Computed values

| Formula | Symmetry | System | Method | Remark | Result | experiment |
|---|---|---|---|---|---|---|
| hexagonal N2SbSnTi4 | P-6m2 | - | r2SCAN meta-GGA | - | shear modulus 66.4 GPa; Young's modulus 174 GPa; Poisson ratio 0.31; density 6.57 g/cm³; hydrostatic bulk modulus 150 GPa; universal anisotropy index 0.58 | - |
| triclinic C24H21F2NO3 | P1 | - | r2SCAN+rVV10 | - | formation energy -0.23 eV/atom | - |
| alpha-NdB3O6 | - | Co substitutional on Nd | r2SCAN with HSE06 band edges | further charges may be stable | unpaired electrons outside 4f shells (charge 0) 4; unpaired electrons outside 4f shells (charge -1) 3; unpaired electrons outside 4f shells (charge -2) 2; unpaired electrons outside 4f shells (charge -4) 2 | - |
| triclinic decane (C10H22) | P-1 | - | r2SCAN+rVV10 | - | energy above hull 29 meV/atom; cohesive energy 4.21 eV/atom; density 1.02 g/cm³ | - |
| orthorhombic Al8Ca3Zn3 | Immm | - | r2SCAN meta-GGA | - | elastic constant (C11) 116 GPa; elastic constant (C12) 49.4 GPa; elastic constant (C13) 33.7 GPa; elastic constant (C22) 84.8 GPa; elastic constant (C23) 40.6 GPa; elastic constant (C33) 104 GPa | - |
| InGa2PaCl8 | P2/m | - | r2SCAN+rVV10 | - | formation energy -1.48 eV/atom | - |
| TlHF2 | R-3m | - | N12 | - | elastic constant C13 19.07 GPa; elastic constant C33 35.02 GPa; elastic constant C44 2.93 GPa; Poisson's ratio (Hill average) 0.408; longitudinal speed of sound in a polycrystal 2.296 km/s; transverse speed of sound in a polycrystal 0.907 km/s | - |
| tetragonal AlBaGaS4 | P4/nbm | - | r2SCAN meta-GGA | - | hole mass (harmonic mean over directions) 0.768 m_e | - |
| cubic IrRhV6 | Pm-3 | - | r2SCAN meta-GGA | - | permittivity at 633 nm (ε1) -9.7; permittivity at 633 nm (ε2) 42 | - |
| triclinic C12H19Ga | P-1 | - | r2SCAN+rVV10 | - | electron density of states mass 5.2 m_e; effective density of conduction states at 300 K 3e+20 per cm³; distance to the next conduction band 0.29 eV; hole mass 11 m_e; hole density of states mass 9.1 m_e; effective density of valence states at 300 K 6.9e+20 per cm³ | - |
| NiGaSn | F-43m | - | PBEsol+SOC | - | phonon-limited resistivity at 300 K 7.6 μΩ cm | - |
| ThRu4Sb12 | Im-3 | - | r2SCAN meta-GGA | - | field gradient's asymmetry (Sb) 0.32; quadrupole coupling size (Sb) 261 MHz; highest NQR line (Sb) 76.8 MHz | - |
| trigonal AgMoNbO6 | P-31c | - | r2SCAN meta-GGA | - | energy above hull 87 meV/atom; cohesive energy 5.57 eV/atom; density 5.61 g/cm³ | - |
| gallium phosphide (GaP) | - | - | r2SCAN meta-GGA | - | largest shear thickness coupling k2 0.3 %; largest clamped film e31f 0.14 C/m²; largest harvesting figure 0.2 GPa | - |
| ZrAl3-type Pd3In | I4/mmm | +2% uniaxial strain along [001] | HSE06 hybrid DFT | - | lowest optical phonon at the zone centre (negative if imaginary) 97.06 cm⁻¹ | - |
| hexagonal lanthanum fluoride (LaF3) | P6_3/mmc | - | HSE06 hybrid DFT | - | computed band gap 9.46 eV | LaF3 (P-3c1): band gap 9.7 eV |
| rhombohedral Bi3Li3PbTe7 | R3 | temperature: 600, bands: hse06, carriers: electrons, doping: 19 | strained cells' levels (r2SCAN, without spin-orbit coupling) | - | electrons' deformation potential 1.1 eV | - |
| cubic Al (110)/cubic MgAl2O4 (110) interface | - | - | r2SCAN+rVV10 | this method failed a lab check: work of separation | work of separation 1.48 J/m² | - |
| HfZrTiNi4As4 | Pm | - | r2SCAN meta-GGA | - | field gradient Vzz (Hf) -9.75 ×10²¹ V/m²; field gradient's asymmetry (Hf) 0.01; quadrupole coupling size (Hf) 795 MHz; highest NQR line (Hf) 170 MHz; field gradient Vzz (Zr) -5.99 ×10²¹ V/m²; field gradient's asymmetry (Zr) 0.98 | - |
| hexagonal HfSc2Zn6 | P6/mmm | - | r2SCAN meta-GGA | - | interband ε2 (0.5 eV) 50; interband ε2 (0.75 eV) 20; interband ε2 (1 eV) 24; interband ε2 (1.25 eV) 26; interband ε2 (1.5 eV) 21; interband ε2 (2 eV) 12 | - |
| monoclinic Fe2MnPd2Pt | C2/m | - | DFT (PBEsol) | - | formation energy -0.09 eV/atom | - |
| monoclinic Ge2La3Pd4 | C2/m | - | r2SCAN meta-GGA | - | reflectance (450 nm) 44 %; reflectance (550 nm) 45 %; reflectance (633 nm) 55 %; reflectance (650 nm) 57 % | - |
| monoclinic Cl8CsRb2Tc | P2/m | - | r2SCAN+rVV10 shifted to the HSE06 gap | - | onset of direct absorption at 10 per μm 1.81 eV; efficiency of an ideal solar cell 0.5 μm thick by direct absorption 26.1 % | - |
| triclinic C12H23NO6 | P1 | - | r2SCAN+rVV10 | - | elastic constant (C11) 17.9 GPa; elastic constant (C12) 9.9 GPa; elastic constant (C13) 8.9 GPa; elastic constant (C22) 23.1 GPa; elastic constant (C23) 6.6 GPa; elastic constant (C33) 22.4 GPa | - |